DFT results

| crystal | space group | method | result |
|---|---|---|---|
| monoclinic CaAsN | P2_1/m | SCAN+rVV10 | cell volume (6 atoms) 109.3 Å³ |
| rock-salt GeSe | - | r2SCAN | cell volume (8 atoms) 177.6 Å³ |
| hexagonal Zr2Zn2GaGe | P-6m2 | PBEsol | cell volume 99.95 Å³; number of atoms in the cell 6; volume per atom 16.66 Å³ |
| monoclinic La4SnPbO10 | P2/m | r2SCAN | cell volume 222.5 Å³; number of atoms in the cell 16 |